Calculated properties

r2SCAN run on AlGa2RhSc4 in R-3m, No. 166 finished: permittivity at 633 nm (ε1) = 2.2, permittivity at 633 nm (ε2) = 18
r2SCAN with HSE06 band edges run on AlAs(001)/Dy interface (remark: this method failed a lab check: a barrier's change between two contacts on one III–V crystal; this method failed a lab check: a barrier's change between two nitrides or other such compounds on Si or Ge; 4f levels left out) finished: electron barrier = 0.34 eV, hole barrier = 1.65 eV
HSE06 run on EuOHBr in C2/m, No. 12 finished: computed least direct gap = 2.40 eV
r2SCAN+rVV10 run on W(100) [Im-3m] on top of YSb(100) [Fm-3m] finished: work of separation = 3.68 J/m², shortest distance across = 2.88 Å, contact potential = 0.448 eV